* Mo5Bi14O36 (C2), interstitial silver (Ag(i)): the study of a defect (r2SCAN, against HSE06's band edges) defect formation energy for a midgap Fermi level, minimized over the allowed atomic chemical potentials 1.31 eV, interstitial formation energy at mid-gap (elemental reference) 1.31 eV
* Bi2PrLi3 (P-3m1), electron transport: r2SCAN with spin–orbit coupling (remark: The undoped crystal's own electrons and holes change the coefficient by 10 μV/K or more up to 10²¹ per cm³ at 300 K, up to 10²¹ at 600 K and up to 10²¹ at 900 K, and the second set's often at heavier doping and lower temperature too. Those values hang on the overlap, and on giving electrons and holes the same relaxation time. r2SCAN can close a real gap. In the DFT code and without spin-orbit coupling, HSE06 gives these bands no gap) maximum S²σ/τ at 300 K 7.7 ×10¹⁰ W/(m K² s), maximum S²σ/τ at 600 K 22 ×10¹⁰ W/(m K² s), maximum S²σ/τ at 900 K 36 ×10¹⁰ W/(m K² s)
* SnS (tin monosulfide) (Cmc2_1), electron transport: r2SCAN with spin–orbit coupling largest ratio of power factor to scattering time at 300 K with a thermopower of at least 100 μV/K in magnitude 4.1 ×10¹⁰ W/(m K² s), largest ratio of power factor to scattering time at 600 K with a thermopower of at least 100 μV/K in magnitude 46 ×10¹⁰ W/(m K² s)
* ordered Sr0.75Ca1.25As (C2), [010]–[001] shear strain: +2.25%: MACE-MPA-0+D3(BJ) (machine-learned potential) (remark: without LO-TO splitting) highest-frequency Γ mode without LO–TO splitting 205 1/cm
* Al2ZrSi (I4/mmm): DFT-r2SCAN lowest zone-center optical phonon frequency (negative if imaginary) 105.2 1/cm
* WTi (Cmmm): DFT-r2SCAN logarithmic volume derivative of the magnetic moment 5.05, bulk modulus 203 GPa
* Au2MnLi (Fm-3m), parallel spin configuration: DFT-r2SCAN net spin moment 1.08 μB per atom
* Hf3Ni2Ru (P4/mmm): DFT-r2SCAN reflectance at a wavelength of 450 nm 40 %, reflectance at a wavelength of 550 nm 45 %, reflectance at a wavelength of 633 nm 48 %, reflectance at a wavelength of 650 nm 50 %
* Ba3ScSn2O9 (P-3m1): DFT-r2SCAN worst-axis resistivity scaling figure of merit ρ_0 × λ 51.0 ×10⁻¹⁶ Ω m², current spin polarisation P -99 %
* AlGa3Pd2Sc2 (Cm): DFT-r2SCAN plasma energy ħω_p 4.10 eV, square root of the mean-square Fermi velocity 5.18 ×10⁵ m/s, ρλ 16.0 ×10⁻¹⁶ Ω m², plasma frequency along the direction where it is lowest 3.59 eV, ħω_p (max) 4.65 eV, ρλ along the most favorable axis 12.4 ×10⁻¹⁶ Ω m²
* V2GaKO7 (P2_1/c), temperature: 300: r2SCAN+U lattice thermal conductivity along the c axis at 300 K (BTE, r2SCAN+U) 1.48 W/m-K
* NbK2O3F (I4mm): DFT-r2SCAN E_hull 0.0 meV per atom, cohesive energy 5.33 eV/atom, density 3.68 g cm⁻³
* In2Ca3As4 (Pnnm), antisite arsenic on the indium sublattice (As(In)): r2SCAN+rVV10 with HSE06 band edges (remark: further charges may be stable) charge-state transition level (+1/0) referenced to the VBM 0.05 eV, charge-state transition level (+1/0) under the CBM 0.82 eV, charge-state transition level (0/-2) referenced to the VBM 0.86 eV, charge-state transition level (0/-2) under the CBM 0.01 eV
* Pd6Mg5P (Cmmm): DFT-r2SCAN N(E_F) 0.37 per eV per atom
* TaGe2 (P6222): DFT-r2SCAN density 11.26 g cm⁻³, cohesive energy 5.44 eV/atom, total DOS at the Fermi energy 0.39 per eV per atom; vs measured: density = 11.28 g/cm³ (CrSi2 type, pycnometric)
* SnZrF6 (Cmme): r2SCAN+rVV10 zirconium electric field gradient (V_zz) -4.89 ×10²¹ V/m², EFG asymmetry parameter η at the Zr site 0.17, abs(C_Q) for Zr 20.8 MHz, highest-frequency Zr NQR line 6.21 MHz, tin electric field gradient (V_zz) -6.97 ×10²¹ V/m², EFG asymmetry parameter η at the Sn site 0.44